Calculated properties

monoclinic AlICl₆ (space group P2₁), Clᵢ, chemical potentials set by the host's decomposition products / r2SCAN+rVV10 with HSE06 band edges (remark: From another starting structure this defect rearranged the whole cell, so a lower form exists, its energies are upper limits, and its levels may be wrong) / formation energy (charge +1, Fermi level at VBM) -0.02 eV / formation energy (charge 0, Fermi level at VBM) 1.22 eV / formation energy (charge -1, Fermi level at VBM) 2.72 eV
triclinic ordered Hf₀.₇₅Zr₀.₂₅O₂ (space group P1̄), v_Hf, most favourable growth environment for this defect, position 2i, (x, y, z) = (0.22, 0.21, 0.48) / r2SCAN with HSE06 band edges (remark: further charges may be stable) / formation energy (charge +2, Fermi level at VBM) 5.84 eV / formation energy (charge +1, Fermi level at VBM) 5.67 eV / formation energy (charge 0, Fermi level at VBM) 6.45 eV / formation energy (charge -1, Fermi level at VBM) 8.31 eV / formation energy (charge -2, Fermi level at VBM) 10.38 eV / formation energy (charge -3, Fermi level at VBM) 11.94 eV
MgCd2S3 (space group Imm2), interstitial S, in the growth that favours it most / r2SCAN with HSE06 band edges / formation energy (charge +3, Fermi level at VBM) 1.17 eV / formation energy (charge +2, Fermi level at VBM) 0.98 eV / formation energy (charge +1, Fermi level at VBM) 0.87 eV / formation energy (charge 0, Fermi level at VBM) 1.53 eV / formation energy (charge -1, Fermi level at VBM) 4.79 eV / formation energy (charge -2, Fermi level at VBM) 7.46 eV
tetragonal MgCdSi₂P₄ (space group I4̄), Hᵢ, under the most favorable growth conditions for the defect / r2SCAN with HSE06 band edges / formation energy (charge +1, Fermi level at VBM) 0.32 eV / formation energy (charge -1, Fermi level at VBM) 3.40 eV
cubic Ag₃Sn₂Si₃P₆ (space group I4̄3m), C_P, under the most favorable growth conditions for the defect / r2SCAN with HSE06 band edges / formation energy (charge 0, Fermi level at VBM) 1.69 eV / formation energy (charge -1, Fermi level at VBM) 1.72 eV
tetragonal Li₈N₂Te (space group I4₁md), v_N, under the most favorable growth conditions for the defect / r2SCAN with HSE06 band edges / formation energy (charge +3, Fermi level at VBM) -2.00 eV / formation energy (charge +2, Fermi level at VBM) -1.85 eV / formation energy (charge +1, Fermi level at VBM) -0.87 eV / formation energy (charge 0, Fermi level at VBM) 2.04 eV / formation energy (charge -1, Fermi level at VBM) 5.44 eV / formation energy (charge -2, Fermi level at VBM) 9.07 eV
orthorhombic CuGaSeS (space group I2₁2₁2₁), Mg_Cu, under the most favorable growth conditions for the defect / r2SCAN with HSE06 band edges / formation energy (charge +1, Fermi level at VBM) -0.29 eV / formation energy (charge 0, Fermi level at VBM) 1.43 eV / formation energy (charge -1, Fermi level at VBM) 3.69 eV
hexagonal W₃Se₄S₂ (space group P6̄m2), Re_W, Wyckoff site 2h, x = 1/3, y = 2/3, z = 0.32, optimal growth conditions for forming this defect / r2SCAN+rVV10 with HSE06 band edges (remark: The perfect crystal gains by a distortion that a defect or a carrier set off in another calculation, so it is probably unstable at 0 K, and these numbers are for the undistorted form) / formation energy (charge +1, Fermi level at VBM) -0.19 eV / formation energy (charge 0, Fermi level at VBM) 0.82 eV
rhombohedral CsTmS₂ (space group R3̄m), v_Cs, under the most favorable growth conditions for the defect / r2SCAN+rVV10 with HSE06 band edges (remark: further charges may be stable) / formation energy (charge 0, Fermi level at VBM) 1.05 eV / formation energy (charge -1, Fermi level at VBM) 1.41 eV
β-Ca2SiO4 (space group P21/c), N on O's site, site 4e at 0.33 0.75 0.31, in the growth that favours it most / r2SCAN with HSE06 band edges / formation energy (charge +3, Fermi level at VBM) 0.64 eV / formation energy (charge +2, Fermi level at VBM) -0.01 eV / formation energy (charge +1, Fermi level at VBM) 0.92 eV / formation energy (charge 0, Fermi level at VBM) 2.08 eV / formation energy (charge -1, Fermi level at VBM) 4.59 eV
tetragonal MgCdZn₂Se₄ (space group I4̄2m), Al_Zn, under the most favorable growth conditions for the defect / r2SCAN+rVV10 with HSE06 band edges / formation energy (charge +1, Fermi level at VBM) -1.56 eV / formation energy (charge 0, Fermi level at VBM) 0.84 eV
tetragonal BaSi₂P₂ (space group P4₂mc), S_P, under the most favorable growth conditions for the defect / r2SCAN with HSE06 band edges (remark: further charges may be stable) / formation energy (charge +1, Fermi level at VBM) 0.46 eV